Simulation summary

HfGe2 (P6222) was studied in r2SCAN, where its unit cell volume (Z = 3) equals 158.2 Å³ and its volume per atom equals 17.58 Å³.
Within r²SCAN+rVV10, monoclinic Li₂CO₃·H₂O (P2₁/c, #14) is found to have a unit cell volume of 298.8 Å³ and a number of formula units Z of 4.
trigonal V₇Nb₂Ta₂Ge (P3̄m1, #164) was studied in r2SCAN, where its cell volume (Z = 1) equals 179.8 Å³.
orthorhombic ZrSe₅ (Cmcm, #63) was studied in r²SCAN+D3(BJ), where its conventional cell volume (24 atoms) equals 629.6 Å³.
Within r²SCAN+rVV10, Cu2Au2Se7 (P-1) is found to have a cell volume (11 atoms) of 278.7 Å³.
Ra2UTiO6 (I4/mmm) was studied in r²SCAN+U, where its cell volume V (Z = 2) equals 310.0 Å³.
La3Al2TiO9 (C2/m) was studied in r²SCAN+U, where its cell volume V equals 341.4 Å³ and its number of formula units Z equals 2.
monoclinic ordered Sr₀.₇₅Ca₁.₂₅MnFeO₆ (Cm, #8) was studied in r²SCAN+U, where its unit cell volume equals 867.2 Å³ and its number of atoms in the cell equals 80.
Within PBEsol, monoclinic ordered HgGeTe₀.₅Se₀.₅ (P2₁/m, #11) is found to have a cell volume of 298.4 Å³, a number of atoms in the cell of 12 and a volume per atom of 24.87 Å³.
Within mBEEF, SnSi2Ge3N8 (Pm) is found to have a unit cell volume of 171.8 Å³ and a number of formula units Z of 1.
tetragonal CdBeSe₂ (P4̄m2, #115) was studied in r²SCAN+D4, where its unit-cell volume (Z = 1) equals 88.89 Å³.
Sn3GeTe4 (R3m) was studied in PET-OMat-S (machine-learned potential), where its conventional cell volume (hexagonal axes) equals 779.0 Å³, its number of formula units Z equals 3 and its volume per atom equals 32.46 Å³.